Within r2SCAN, Ir<sub>2</sub>As (Fm-3m) is found to have a ΔH<sub>f</sub> of -0.04 eV atom⁻¹.
Within r2SCAN, gallium arsenate (GaAsO<sub>4</sub>) (C222<sub>1</sub>) is found to have a ΔH<sub>f</sub> of -1.64 eV atom⁻¹. Experimentally, GaAsO4 (P3121) has a formation enthalpy of -240.6 kcal/mol (298 K).
PbMgF<sub>6</sub> (R-3) was studied in r2SCAN, where its ΔH<sub>f</sub> equals -2.76 eV atom⁻¹.
Within HSE06, CdHfF<sub>6</sub> (Fm-3m) is found to have a ΔH<sub>f</sub> of -3.37 eV atom⁻¹.
Within PET-OMAD-S (machine-learned potential), Sc<sub>2</sub>In (P6<sub>3</sub>/mmc) is found to have a ΔH<sub>f</sub> of -0.43 eV atom⁻¹.
TlLu<sub>2</sub>CuTe<sub>4</sub> (R3m) was studied in r2SCAN+rVV10, where its ΔH<sub>f</sub> equals -1.05 eV atom⁻¹.
Within r2SCAN, Nb<sub>3</sub>Bi<sub>2</sub> (R-3m) is found to have a ΔH<sub>f</sub> of 0.01 eV atom⁻¹.
LaMgIr (P-62m) was studied in r2SCAN, where its ΔH<sub>f</sub> equals -0.65 eV atom⁻¹.